Simulation summary

DFT (r2SCAN) run on Cu2Mg3O5 [Immm] finished: computed electronic band gap = 0.0 eV
r2SCAN+rVV10 run on Cs2IBr [R-3m] finished: average electron effective mass = 0.37 m0
DFT (r2SCAN) run on ScHfTi [Cmcm] finished: net magnetization = 0.0 μB per atom
DFT (LDA) run on GaNi7As2 [I4/mmm], +2% biaxial strain in the (001) plane finished: electronic density of states near the Fermi level (within about 0.2 eV) = 0.580 states/eV per atom
OFR2 run on Cu4SnSb [P4mm] finished: V/N = 16 Å³ per atom
DFT (r2SCAN) run on GaPd2CaSi [P4/nmm] finished: N_3d(E_F) of Ca in states/(eV·Ca atom) = 0.46, N_4d(E_F) of Pd in states/(eV·Pd atom) = 0.29, N_4s(E_F) of Ga in states/(eV·Ga atom) = 0.059, N_4p(E_F) of Ga in states/(eV·Ga atom) = 0.67, N_3p(E_F) of Si in states/(eV·Si atom) = 0.59
DFT (r2SCAN) run on PdNiBa6 (10-10) surface [P-31c], terminated by Ba4Pd over Ba4Ni2 finished: directionally averaged tensile surface stress = 0.1 N/m
DFT (r2SCAN) run on Mo2V6Ta [C2/m] finished: Ta 5d electron count per atom (filled states) = 4.1, centre of gravity of the occupied Ta 5d states with respect to the Fermi energy = -2.12 eV, V 3d electron count per atom (filled states) = 3.9, centre of gravity of the occupied V 3d states with respect to the Fermi energy = -1.41 eV, Mo 4d electron count per atom (filled states) = 5.5, centre of gravity of the occupied Mo 4d states with respect to the Fermi energy = -2.21 eV